monoclinic CdSb2S4 [C2/m] was studied in r²SCAN+rVV10, where its crystallographic density D_x equals 4.27 g/cm³ and its cohesive energy equals 3.17 eV atom⁻¹.